TlLaP2S6 (P21/c) | r2SCAN+rVV10 | volume per atom 24.1 Å^3/atom
Sr<sub>2</sub>ZnAsP (Cmc2<sub>1</sub>) | r2SCAN+SOC | undoped electrical conductivity over relaxation time at 600 K 6.1e-05 ×10¹⁸ per Ω m s | undoped electrical conductivity over relaxation time at 900 K 0.0047 ×10¹⁸ per Ω m s
CuZn5 (R32) | SevenNet-l3i5 (machine-learned potential) (remark: doubtful: it relaxed to a cell whose proportions differ from the given one's by over 8%) | lowest zone-center optical phonon frequency (negative if imaginary) 61.98 cm-1
Ti3Rh4As4 (Pm) | r2SCAN | closest Rh–As contact distance 2.39 angstrom | closest Ti–As contact distance 2.57 angstrom
Li<sub>2</sub>CeS<sub>3</sub> (C2/c) | r2SCAN | slope of E<sub>g</sub> versus pressure 19.8 meV/GPa | calculated dE_g/d ln V -0.89 eV | calculated a<sub>V</sub> (lowest direct gap) -0.93 eV | incompressibility K 45.0 GPa
C<sub>8</sub>H<sub>2</sub>Br<sub>4</sub>S<sub>2</sub> (C2/c) | r2SCAN+rVV10 | E_above_hull 274 meV per atom | cohesive energy (E<sub>coh</sub>) 4.71 eV per atom | density ρ 2.89 g/cm^3
Ti<sub>2</sub>Pt<sub>2</sub>GeC (R3m) | PET-OMAD-S (machine-learned potential) | lowest zone-center optical phonon frequency (negative if imaginary) 40.70 cm-1
HfNiAl (P-62m), (0001) surface, ending in Ni2Al3 over Hf3Ni | r2SCAN | work function 4.40 eV